DFT results

| Crystal | Space group | Method | Remark | Result |
|---|---|---|---|---|
| Li3PTe4 | I-42m | GGA-PBEsol | doubtful: it relaxed to a cell whose proportions differ from the given one's by over 8% | volume of the conventional unit cell 454.6 Å³; number of formula units Z 2; volume per atom 28.41 Å³ |
| CaNb₂O₆ | C2/m, monoclinic | MS-B86bl | - | volume of the conventional unit cell (Z = 2) 256.9 Å³; volume per atom 14.27 Å³ |
| tetragonal LiYO2 | I41/amd | GGA-PBEsol | - | volume of the conventional unit cell (16 atoms) 201.0 Å³; volume per atom 12.56 Å³ |
| WRuAg2 | I-4m2 | PET-OMat-S (machine-learned potential) | - | volume of the conventional unit cell 126.6 Å³; number of formula units Z 2; volume per atom 15.82 Å³ |
| AgInIrMg | P4̄2m, tetragonal | MACE-MPA-0 (machine-learned potential) | - | volume of the conventional unit cell 278.7 Å³; number of atoms in the cell 16 |
| B2NAs | P1 | PBE+D3(BJ) | doubtful: it relaxed to a cell whose proportions differ from the given one's by over 8% | volume of the conventional unit cell (Z = 1) 42.37 Å³ |
| Sr2AgAuO4 | C2/m | r²SCAN | - | volume of the conventional unit cell (Z = 2) 250.2 Å³; volume per atom 15.64 Å³ |
| orthorhombic As₂Si | - | r2SCAN+rVV10 | - | volume of the conventional unit cell 558.5 Å³; number of atoms in the cell 24 |
| V3N2 | R-3c | HSE | - | volume of the conventional unit cell (hexagonal axes, Z = 6) 284.7 Å³; volume per atom 9.489 Å³ |
| Ag₂AsGaO₄ | P3̄m1, trigonal | MACE-MPA-0 (machine-learned potential) | - | volume of the conventional unit cell (8 atoms) 109.2 Å³; volume per atom 13.65 Å³ |
| La₄N₂S₃ | Pnnm, orthorhombic | SevenNet-l3i5 (machine-learned potential) | - | volume of the conventional unit cell 433.3 Å³; number of atoms in the cell 18 |
| HfSbTe4 | P2/m | r2SCAN+rVV10 | - | volume of the conventional unit cell (6 atoms) 193.4 Å³; volume per atom 32.23 Å³ |